- AlGaInN$_3$ [Cc, monoclinic]: DFT-PBEsol distance from nitrogen to the closest atom in its first coordination shell 1.890 Å, maximum first-shell bond length around nitrogen 2.167 Å